First-principles data

r2SCAN+rVV10 predicts that a-Ge21Sb29S50 (at.%) (remark: a learned potential made the glass; its conductivities tend to be high) has a Cahill-Pohl minimum thermal conductivity at 300 K of 0.35 W/(m K), a Cahill-Pohl minimum thermal conductivity at high temperature of 0.36 W/(m K), a longitudinal speed of sound of 2.75 km/s and a transverse speed of sound of 1.54 km/s.
r2SCAN+rVV10 predicts that a-(Al2O3)0.299(SiO2)0.494(HfO2)0.208 (remark: a learned potential made the glass) has a Cahill-Pohl minimum thermal conductivity at 300 K of 1.1 W/(m K), a Cahill-Pohl minimum thermal conductivity at high temperature of 1.3 W/(m K), a longitudinal speed of sound of 5.77 km/s and a transverse speed of sound of 3.28 km/s.
r2SCAN+rVV10 predicts that amorphous Si60C40 at 2.266 g/cm³ (remark: a learned potential made the glass) has a Cahill-Pohl minimum thermal conductivity at 300 K of 1.3 W/(m K), a Cahill-Pohl minimum thermal conductivity at high temperature of 1.6 W/(m K), a longitudinal speed of sound of 8.14 km/s and a transverse speed of sound of 5.29 km/s.
r2SCAN+rVV10 predicts that a-Al2O3–La2O3 (89 mol% Al2O3, 11 mol% La2O3) (remark: a learned potential made the glass) has a Cahill-Pohl minimum thermal conductivity at 300 K of 1.3 W/(m K), a Cahill-Pohl minimum thermal conductivity at high temperature of 1.6 W/(m K), a longitudinal speed of sound of 7.12 km/s and a transverse speed of sound of 3.87 km/s.